According to AM05, GeSiCSn (Pmm2) has a unit cell volume of 72.15 Å³ and a number of formula units Z of 1.
At the r2SCAN+rVV10 level, Sc2Al4C3O3 (P-6m2) shows a unit cell volume (12 atoms) of 132.2 Å³ and a volume per atom of 11.02 Å³.